First-principles data

Cu3Si, thin (0001)-oriented layer, about 8 Å thick, with Au for the outermost Cu by r2SCAN-L (remark: doubtful) → WF 4.88 eV